Computed values

[DFT-r2SCAN] Ba2ZnAsSb(100) in P2_1/m, d_slab = 14.9 Å: surface ionization potential (IP) = 3.09 eV
[DFT-HSE06] MgMnSe2(100) in P-4m2, outermost layer MnSe, subsurface MgSe, from the bulk band edges: surface ionization potential (IP) = 6.78 eV
[DFT-r2SCAN] cubic BaSnO3 in Pm-3m, (100) surface, ending in BaO over SnO2, from the bulk band edges: surface ionization potential (IP) = 4.00 eV; vs measured: BaSnO3 (Pm-3m): surface ionisation energy 7.01 eV
[DFT-r2SCAN] melilite-type Pr2Be2GeO7(201), outermost layer a half-occupied layer of O, subsurface a half-occupied layer of O and O, from the bulk band edges (remark: 4f levels left out): surface ionization potential (IP) = 6.32 eV